First-principles data

r2SCAN50+SOC run on Zn6Se5O (space group Pm), on the lattice of Zn6S5O finished: calculated smallest direct gap = 3.698 eV
r²SCAN run on Hf3Zr6N (space group Cmc21) finished: electronic density of states N(EF) with SO coupling = 0.67 per eV per atom, E_coh with spin-orbit coupling = 6.05 eV per atom
r2SCAN with spin–orbit coupling run on Bi3AsSe3 (space group P21/m), holes (remark: The undoped crystal's own electrons and holes change the coefficient by 10 μV/K or more up to 10¹⁹ per cm³ at 300 K, up to 10²⁰ at 600 K and up to 10²⁰ at 900 K, and the second set's often at heavier doping and lower temperature too. Those values, of which some even have their sign reversed, hang on the gap, and on giving electrons and holes the same relaxation time. r2SCAN usually makes a gap too narrow. HSE06 gives these bands a gap of 0.04 eV) finished: maximum power factor divided by relaxation time at room temperature with a Seebeck coefficient magnitude of at least 100 μV/K = 6.3 ×10¹⁰ W/(m K² s), maximum power factor divided by relaxation time at 600 K with a Seebeck coefficient magnitude of at least 100 μV/K = 28 ×10¹⁰ W/(m K² s)
evGW0 from r2SCAN run on Ba2MgS3 (space group Pnma) finished: evGW0 direct band gap = 4.21 eV
r²SCAN run on Ti3Ir (space group Immm) finished: heat of formation = -0.6 eV per atom
r2SCAN with spin–orbit coupling run on Ba3Sb2P (space group P-62m) (remark: The undoped crystal's own electrons and holes change the coefficient by 10 μV/K or more up to 10¹⁹ per cm³ at 600 K and up to 10²⁰ at 900 K, and the second set's often at heavier doping and lower temperature too. Those values, of which some even have their sign reversed, hang on the gap, and on giving electrons and holes the same relaxation time. r2SCAN usually makes a gap too narrow. HSE06 gives these bands a gap of 0.62 eV) finished: intrinsic Seebeck coefficient along the a axis at room temperature = 334 uV/K, intrinsic Seebeck coefficient along the a axis at 600 K = 248 uV/K, intrinsic Seebeck coefficient along the a axis at 900 K = 185 uV/K, intrinsic c-axis thermopower at room temperature = -593 uV/K, intrinsic c-axis thermopower at 600 K = -402 uV/K, intrinsic c-axis thermopower at 900 K = -335 uV/K
HSE run on Y2CuInC (space group P4/mmm) (remark: doubtful: it includes the strain energy of another functional's geometry) finished: heat of formation = -0.3 eV per atom
r²SCAN run on YMgZn (space group Pnma) finished: absorption cross section per particle volume (C_abs/V) for a small sphere immersed in water, 400 to 700 nm = 18 μm²/μm³, absorption cross section per particle volume (C_abs/V) for a small sphere immersed in water, 700 to 1350 nm = 7.2 μm²/μm³
r²SCAN run on Zr2Ir3Ga9 (space group Cmcm) finished: principal component of the electric field gradient at the zirconium site = 0.63 ×10²¹ V/m², magnitude of e²qQ/h at the Zr site = 2.67 MHz, Zr NQR frequency ν_NQR (highest line) = 0.797 MHz
r2SCAN with HSE06 band edges run on ZnO(0001)–HfOs interface (remark: this method failed its lab check) finished: Schottky barrier height for electrons = -0.47 eV, Schottky barrier height for holes = 2.97 eV
r²SCAN run on tungsten triselenide (space group Imma) finished: average DOS within approximately ±0.4 eV of the Fermi level = 0.510 states/eV per atom, highest phonon frequency at q = 0 for the cell used in the calculation = 292.9 cm⁻¹
MACE-MPA-0 (machine-learned potential) run on Nb2Pd (space group I4/mcm), -2.4% biaxial strain in the (001) plane finished: lowest q = 0 optical phonon frequency ν_opt (minus sign if imaginary) = 83.47 cm⁻¹